Within r2SCAN+rVV10, BeCrCsTe3 (space group Cmcm, orthorhombic) is found to have a net magnetization of 0.50 Bohr magnetons per atom.

Au2MgNiO6 (space group C2/c, monoclinic) was studied in r2SCAN+U, where its product of resistivity and electron mean free path along the least favourable axis equals 118 ×10⁻¹⁶ Ω m² and its spin polarization of the current equals 100 %.

Within r2SCAN+U+rVV10, AgBr6CsMo (space group C2, monoclinic) is found to have a formation energy relative to the convex hull of 91 meV atom⁻¹ and a crystallographic density Dx of 4.09 g/cm³.

C18H18OSi (space group P2_1, monoclinic) was studied in r2SCAN+rVV10, where its H–C nearest-neighbor distance equals 1.08 Å, its C–O nearest-neighbor distance equals 1.36 Å, its first-neighbor distance r(C–C) equals 1.37 Å and its H–Si nearest-neighbor distance equals 1.49 Å.